Simulation summary

| Crystal | Space group | Functional | Clamped-ion dielectric permittivity ε(∞) | Vibrational part of the static dielectric constant | n | Birefringence | R (below Eg) | Clamped-ion polarisability [Å³ per formula unit] |
|---|---|---|---|---|---|---|---|---|
| RbLiCl2 | Cmcm | r2SCAN and r2SCAN+rVV10 | 2.42 | 5.31 | 1.55 | 0.005 | 0.047 | 7.97 |